crystal	symmetry	case	theory	remark	result
film of rhombohedral BaTiO3(11-20) on orthorhombic ThS2(011)	-	-	r²SCAN+rVV10	-	work of separation 1.45 J/m²; shortest distance across 2.14 Å; interface dipole -1.32 eV
Al2Cr4Se9	P-3c1	-	r²SCAN	-	energy above hull 66 meV/atom; cohesive energy 3.77 eV/atom; density 5.33 g/cm³
Sr4Tl2N	I4_1/amd	-	r²SCAN	-	states at the Fermi level 0.45 per eV per atom
La2Zn2O5	Pnma	point defect Va_{Zn}, 4c site at fractional coordinates (0.04, 0.25, 0.95), growth optimized for forming this defect	r²SCAN with HSE06 band edges	-	formation energy with Fermi level in mid gap -0.56 eV
Y2HfZrN4	P2/m	point defect Zr_{Hf}[0], 32-atom supercell	HSE12s	-	density of states within about 0.4 eV of the Fermi level 0.196 states/eV per atom
Y4Al4O11	P1	-	r²SCAN	-	highest polar longitudinal frequency 747 cm-1
WPdPt	Imm2	-	r²SCAN	-	field gradient Vzz (Pd) -3.24 ×10²¹ V/m²; field gradient's asymmetry (Pd) 0.25; quadrupole coupling size (Pd) 51.8 MHz; highest NQR line (Pd) 15.3 MHz
Fe2Rh6Ir	C2/m	-	r²SCAN	-	volume 14 Å³ per atom
Zr2TcIr	Fm-3m	-	r²SCAN	-	formation energy -0.8 eV per atom
film of pyrochlore La2Zr2O7(110) on monoclinic Cu2GeSe3(010)	-	-	r²SCAN+rVV10	-	work of separation 0.831 J/m²; shortest distance across 1.79 Å; interface dipole -1.11 eV
CrRuPt2	P4/mmm	-	r²SCAN	-	magnetic moment 0.4 μB per atom
Ti3Ni4 (14-50)	R-3	terminated by TiNi over TiNi2	r²SCAN	-	surface energy 2.0 J/m²
Ti2NbSn	P4_2/mmc	-	r²SCAN, for the best-conducting or the mean polarisation	above a zero of ε1 at 2.63 eV that is too damped to count	energy of the lowest plasmon for the best-conducting or the mean polarisation 17.43 eV
Fe2Ga2Se5	P-3m1	on the lattice of Fe2Ga2S5	PBEsol+DMFT	-	largest lasting moment of a d shell in the paramagnet 3.717 μB; largest instantaneous moment of a d shell 3.765 μB
Er3Al2	P42/mnm	-	r²SCAN	-	mean phonon frequency (Er) 84 cm-1; mean phonon frequency (Al) 226 cm-1
YSn4	Imma	-	r²SCAN	-	mean Bader charge (Y) 1.54 e; mean Bader charge (Sn) -0.39 e
defect chalcopyrite HgIn2Se4	-	-	r²SCAN and r²SCAN+rVV10	-	highest polar longitudinal frequency 231 cm-1
InAsSe3	Cmc2_1	point defect Fe_{i}	r²SCAN+rVV10, against HSE06's band edges	-	defect's donor level, below the conduction-band bottom 0.30 eV; defect's acceptor level, above the valence-band top 0.92 eV; defect's deepest level, from the nearer band edge 0.58 eV
Cu2ScSb2O4Se2	I4/mmm	-	r²SCAN+rVV10	-	resistivity times mean free path along worst axis 430 ×10⁻¹⁶ Ω m²
Dy3FeGaS7	P6_3	-	r²SCAN	-	mean Bader basin volume (Dy) 15.6 Å³; mean Bader basin volume (Fe) 10.5 Å³; mean Bader basin volume (Ga) 11.4 Å³; mean Bader basin volume (S) 25.2 Å³
LaFeGe2O7	P2_1/c	-	r²SCAN+U	without LO-TO splitting	highest zone-center phonon 873 cm⁻¹
YRuIrSi2	I-4m2	point defect Pd_{Ru}, with 11.1% palladium	r²SCAN	-	lattice constant a 4.105 Å; lattice constant c 9.771 Å; mean distance from the doped site to its 4 nearest neighbours 2.458 Å; change in volume per atom 0.095 %
KSb0.5Nb0.5O3–PbSn0.5Zr0.5O3 heterointerface grown on KSb0.5Nb0.5O3(001)	-	-	a dielectric-dependent hybrid+SOC	-	hole barrier from the first layer into the second -0.972 eV; theoretical first layer's gap 4.527 eV; theoretical second layer's gap 3.084 eV
ZrNi4Sn	F-43m	point defect Va_{Sn}[0], Sn-rich regime	r²SCAN	-	unrelaxed formation energy 2.41 eV; change of net moment -2.5 μB